DFT results

compound & symmetry & theory & absorption cross section per unit volume of a small sphere in water from 400 to 700 nm [μm²/μm³] & absorption cross section per unit volume of a small sphere in water from 700 to 1350 nm [μm²/μm³] \\
\hline
Y$_{5}$AgTe$_{4}$ & I4/m & r2SCAN+rVV10 & 22 & 9.8 \\
HfCuAl$_{2}$ & Cmcm & r2SCAN & 13 & 5.4 \\
YMg$_{2}$Ag & Cmcm & r2SCAN & 25 & 4.5 \\
SrCa$_{2}$Pd & Cmcm & r2SCAN & 51 & 6.2 \\